Simulation summary

When barium gadolinium niobate (Ba2GdNbO6) (Fm-3m) is calculated with DFT (r2SCAN), the normalized volume derivative of the magnetic moment, (V/M)(dM/dV) is 0.03 and the bulk modulus of elasticity is 145 GPa. We ran DFT (r2SCAN) on Co6Ni5Rh (Cmmm) and found that its normalized volume derivative of the magnetic moment, (V/M)(dM/dV) is 0.47 and its bulk modulus of elasticity is 214 GPa. We ran DFT (r2SCAN) on LaMnCuP2 (I-4m2) and found that its normalized volume derivative of the magnetic moment, (V/M)(dM/dV) is 0.63 and its bulk modulus of elasticity is 87.1 GPa. We ran DFT (r2SCAN) on Hf4CoNiAs2 (Pm) and found that its normalized volume derivative of the magnetic moment, (V/M)(dM/dV) is 4.95 and its bulk modulus of elasticity is 155 GPa. We ran DFT (r2SCAN) on Y3GaO (Cmcm) and found that its normalized volume derivative of the magnetic moment, (V/M)(dM/dV) is -0.74 and its bulk modulus of elasticity is 85.1 GPa. When NbTe5 (Cmcm) is calculated with r2SCAN+rVV10, the normalized volume derivative of the magnetic moment, (V/M)(dM/dV) is 3.99 and the bulk modulus of elasticity is 20.1 GPa. We ran r2SCAN+U on V6O11F (C2) and found that its normalized volume derivative of the magnetic moment, (V/M)(dM/dV) is 0.62 and its bulk modulus of elasticity is 232 GPa. We ran DFT (r2SCAN) on Y2Ga3 (Cmcm) and found that its normalized volume derivative of the magnetic moment, (V/M)(dM/dV) is -1.93 and its bulk modulus of elasticity is 75.6 GPa. We ran r2SCAN+U on CaCo3Rh4O12 (Im-3) and found that its normalized volume derivative of the magnetic moment, (V/M)(dM/dV) is 0.83 and its bulk modulus of elasticity is 233 GPa. When Sc5Si2Sb (I4/mcm) is calculated with DFT (r2SCAN), the normalized volume derivative of the magnetic moment, (V/M)(dM/dV) is 0.10 and the bulk modulus of elasticity is 85.0 GPa. We ran DFT (r2SCAN) on Ca2Rh3Cu (R-3m) and found that its normalized volume derivative of the magnetic moment, (V/M)(dM/dV) is 3.34 and its bulk modulus of elasticity is 116 GPa.